Computed values

compound; space group; method; volume of the conventional unit cell (4 atoms) [Å³]
Co; Fm-3m; MEAM (force field); 44.24